Simulation summary

TiRuRhPt (Pmmm) by r²SCAN → field gradient Vzz (Ti) 0.54 ×10²¹ V/m², field gradient's asymmetry (Ti) 0.46, quadrupole coupling size (Ti) 3.25 MHz, highest NQR line (Ti) 0.680 MHz, field gradient's asymmetry (Ru) 0.78
Y2GeBr2 (P-3m1) by r2SCAN+rVV10 → field gradient Vzz (Y) 1.15 ×10²¹ V/m², field gradient's asymmetry (Y) 0.00, field gradient Vzz (Ge) -0.26 ×10²¹ V/m², field gradient's asymmetry (Ge) 0.00, quadrupole coupling size (Ge) 1.21 MHz, highest NQR line (Ge) 0.201 MHz
VF3 (C2/c) by r2SCAN+U → field gradient Vzz (V) -8.10 ×10²¹ V/m², field gradient's asymmetry (V) 0.27, quadrupole coupling size (V) 10.2 MHz, highest NQR line (V) 2.17 MHz
Cs3Ag3Ta2S8 (C2) by r2SCAN+rVV10 → field gradient Vzz (Ta) 3.12 ×10²¹ V/m², field gradient's asymmetry (Ta) 0.24, quadrupole coupling size (Ta) 239 MHz, highest NQR line (Ta) 50.9 MHz
MgVP2O7 (C2) by r2SCAN+U → field gradient Vzz (Mg) 1.07 ×10²¹ V/m², field gradient's asymmetry (Mg) 0.37, quadrupole coupling size (Mg) 5.12 MHz, highest NQR line (Mg) 1.50 MHz, field gradient Vzz (V) 3.27 ×10²¹ V/m², field gradient's asymmetry (V) 0.15
Ti6MnAs2 (P-62m) by r²SCAN → field gradient Vzz (Mn) 3.75 ×10²¹ V/m², field gradient's asymmetry (Mn) 0.00, quadrupole coupling size (Mn) 29.9 MHz, highest NQR line (Mn) 8.98 MHz, field gradient Vzz (As) 1.42 ×10²¹ V/m², field gradient's asymmetry (As) 0.00
V6Au2CN (P4/mmm) by r²SCAN → field gradient Vzz (C) -0.14 ×10²¹ V/m², field gradient's asymmetry (C) 0.15, field gradient Vzz (N) -0.29 ×10²¹ V/m², field gradient's asymmetry (N) 0.33, quadrupole coupling size (N) 0.141 MHz, highest NQR line (N) 0.118 MHz
CoFeCrO4 (P4_1) by r2SCAN+U → field gradient Vzz (Cr) -0.61 ×10²¹ V/m², field gradient's asymmetry (Cr) 0.74, quadrupole coupling size (Cr) 2.21 MHz, highest NQR line (Cr) 1.20 MHz
Mg2CdPuO6 (R3) by r2SCAN+U → field gradient Vzz (Cd) 4.31 ×10²¹ V/m², field gradient's asymmetry (Cd) 0.00
Na6MnF12 (P-1) by r2SCAN+U → field gradient Vzz (Mn) 1.54 ×10²¹ V/m², field gradient's asymmetry (Mn) 0.53, quadrupole coupling size (Mn) 12.3 MHz, highest NQR line (Mn) 3.52 MHz
FeCo2Pt (I4/mmm) by r²SCAN → field gradient Vzz (Fe) -1.69 ×10²¹ V/m², field gradient's asymmetry (Fe) 0.00, field gradient's asymmetry (Co) 0.00
Ba2NiIrGa6 (R-3m) by r²SCAN → field gradient Vzz (Ba) -7.43 ×10²¹ V/m², field gradient's asymmetry (Ba) 0.00, quadrupole coupling size (Ba) 42.4 MHz, highest NQR line (Ba) 21.2 MHz, field gradient Vzz (Ni) 2.72 ×10²¹ V/m², field gradient's asymmetry (Ni) 0.00
LaIrO3 (Pnma) by r²SCAN → field gradient Vzz (La) -8.58 ×10²¹ V/m², field gradient's asymmetry (La) 0.18, quadrupole coupling size (La) 42.7 MHz, highest NQR line (La) 9.12 MHz
CsK2InO3 (C2/m) by r²SCAN → field gradient Vzz (Cs) 6.35 ×10²¹ V/m², field gradient's asymmetry (Cs) 0.07, quadrupole coupling size (Cs) 0.527 MHz, highest NQR line (Cs) 0.113 MHz, field gradient Vzz (In) 15.3 ×10²¹ V/m², field gradient's asymmetry (In) 0.13
Zr2RhIn (P4/mmm) by r²SCAN → field gradient Vzz (In) -13.4 ×10²¹ V/m², field gradient's asymmetry (In) 0.00, quadrupole coupling size (In) 250 MHz, highest NQR line (In) 41.6 MHz
Sr8MgCu2 (C2/m) by r²SCAN → field gradient Vzz (Mg) -0.99 ×10²¹ V/m², field gradient's asymmetry (Mg) 0.42, quadrupole coupling size (Mg) 4.74 MHz, highest NQR line (Mg) 1.38 MHz, field gradient Vzz (Cu) -0.74 ×10²¹ V/m², field gradient's asymmetry (Cu) 0.80
Sc4AgIn3 (P4/mmm) by r²SCAN → field gradient Vzz (Ag) 5.91 ×10²¹ V/m², field gradient's asymmetry (Ag) 0.00
HfTaNiSi2 (C2/m) by r²SCAN → field gradient Vzz (Hf) -9.35 ×10²¹ V/m², field gradient's asymmetry (Hf) 0.12, quadrupole coupling size (Hf) 762 MHz, highest NQR line (Hf) 163 MHz, field gradient Vzz (Ta) 12.4 ×10²¹ V/m², field gradient's asymmetry (Ta) 0.78
Y2Ga2Al (Immm) by r²SCAN → field gradient Vzz (Y) -0.65 ×10²¹ V/m², field gradient's asymmetry (Y) 0.82, field gradient Vzz (Ga) -7.48 ×10²¹ V/m², field gradient's asymmetry (Ga) 0.53, quadrupole coupling size (Ga) 30.9 MHz, highest NQR line (Ga) 16.2 MHz
LiYS2 (R-3m) by r²SCAN → field gradient Vzz (S) -0.29 ×10²¹ V/m², field gradient's asymmetry (S) 0.00, quadrupole coupling size (S) 0.479 MHz, highest NQR line (S) 0.240 MHz
Ca6Au2N3Cl (P-3m1) by r²SCAN → field gradient Vzz (Cl) 2.73 ×10²¹ V/m², field gradient's asymmetry (Cl) 0.00, quadrupole coupling size (Cl) 5.39 MHz, highest NQR line (Cl) 2.70 MHz
HfTi4In5 (P4/mmm) by r²SCAN → field gradient Vzz (Hf) 15.7 ×10²¹ V/m², field gradient's asymmetry (Hf) 0.09, quadrupole coupling size (Hf) 1280 MHz, highest NQR line (Hf) 274 MHz
CaRh6Ge3Si (P-6m2) by r²SCAN → field gradient Vzz (Ca) -1.18 ×10²¹ V/m², field gradient's asymmetry (Ca) 0.00, quadrupole coupling size (Ca) 1.16 MHz, highest NQR line (Ca) 0.249 MHz, field gradient Vzz (Ge) 8.29 ×10²¹ V/m², field gradient's asymmetry (Ge) 0.42
YMgRh2 (P4/mmm) by r²SCAN → field gradient Vzz (Rh) 0.48 ×10²¹ V/m², field gradient's asymmetry (Rh) 0.00